We ran DFT-LDA on ordered ZrI0.5Cl0.5Br2 (No. 6) and found that its density of states within about 0.2 eV of the Fermi energy is 0.473 states/eV per atom.
When ScPt2Cu (No. 123) is calculated with r2SCAN meta-GGA, the ΔHf is -0.95 eV per atom.
When SrMgPd4Sb2 (No. 166) is calculated with r2SCAN meta-GGA, the density of states at the Fermi level with spin-orbit coupling is 0.40 per eV per atom.
When Pd3Pt2Zn (Cmmm) is calculated with r2SCAN meta-GGA, the C_abs/V of a small sphere in water (400–700 nm) is 15 μm²/μm³ and the C_abs/V of a small sphere in water (700–1350 nm) is 2.8 μm²/μm³.
When Rh3Al5 (No. 35) (using the Ag3Al5 cell parameters) is calculated with SOGGA, the density of states within about 0.2 eV of the Fermi energy is 0.499 states/eV per atom.
When CaSc(BO3)2 (No. 148) is calculated with r2SCAN meta-GGA, the spontaneous magnetization is 0.10 T and the spin polarization ratio at the Fermi level is -100 %.
We ran r2SCAN meta-GGA on Li4P3 (No. 62) and found that its real part of the dielectric constant at a wavelength of 633 nm is 7.6 and its imaginary permittivity ε″ at 633 nm is 7.4.
We ran r2SCAN meta-GGA on TmPdZn (No. 62) and found that its density of states at the Fermi energy is 0.41 per eV per atom.
We ran r2SCAN meta-GGA on Ag3SiS4 (No. 31) and found that its elastic stiffness constant C44 is 10.8 GPa, its elastic stiffness constant C55 is 13.5 GPa and its elastic stiffness constant C66 is 7.0 GPa.
When Li3NiCoMnO6 (No. 5) is calculated with DFT (PBE) (remark: the highest of several in any direction), the LO phonon frequency at Γ is 610 cm⁻¹.
When the (111) surface of Ta2Ga (No. 140) is calculated with r2SCAN meta-GGA, the surface energy σ is 2.60 J/m².
We ran r²SCAN+rVV10 shifted to the HSE06 gap on Tl2(SH)Br (No. 11) and found that its 589 nm refractive index along an indicatrix axis inclined at 8° to a is 2.59, its n (λ = 589 nm, E nearly ⊥ ab) is 2.73 and its refractive index along the b axis at 589 nm is 2.88.